## ordered Ta2Se0.5S0.5 (P4mm, No. 99)
r²SCAN+D4 results
density: 12.78 g/cm³
energy above competing phases: 33 meV/atom
states at Fermi level: 0.59 per eV per atom

## TaCN3 (R32, No. 155)
r²SCAN+rVV10 results
density: 8.08 g/cm³
energy above competing phases: 289 meV/atom
cohesive energy: 6.51 eV/atom